DFT results

Crystal & Space group & Functional & Result \\
\hline
PbGeCSi & No. 160 & DFT (PBEsol) & volume of the conventional unit cell (hexagonal axes, 12 atoms) 236.8 Å³ \\
RhCu4Ag4 & No. 139 & HSE06 hybrid DFT & volume of the unit cell 265.3 Å³; number of formula units Z 2 \\
Zr2Tl & No. 194 & r2SCAN meta-GGA & volume of the unit cell 135.4 Å³; number of formula units Z 2 \\
AlTiTaO6 & No. 102 & HSE06 hybrid DFT & unit-cell volume 184.7 Å³; number of atoms in the cell 18 \\
Cr2ZnN & No. 160 & r2SCAN meta-GGA & cell volume (hexagonal axes) 138.0 Å³; number of atoms in the cell 12 \\
CdAuAlSe4 & No. 160 & DFT (PBEsol) & unit cell volume (hexagonal axes) 514.9 Å³; number of atoms in the cell 21 \\
HfTaSi4 & No. 22 & PET-OMat-S (machine-learned potential) & cell volume V 370.2 Å³; number of formula units Z 4 \\
ScIn3O6 & P2/c & r2SCAN meta-GGA & volume of the unit cell 1025 Å³; number of formula units Z 8 \\
Be2Nb & P6/mmm & HSE06 hybrid DFT & unit cell volume 34.38 Å³; number of formula units Z 1; volume per atom 11.46 Å³ \\
PdPt5 & No. 12 & CHGNet 0.3.0 (machine-learned potential) & unit cell volume 187.6 Å³; number of atoms in the cell 12 \\
MgCdTe2 & No. 115 & PET-OMat-S (machine-learned potential) & conventional cell volume 141.7 Å³; number of formula units Z 1 \\
CaRuCuSi2 & No. 119 & r2SCAN meta-GGA & cell volume (Z = 2) 163.2 Å³ \\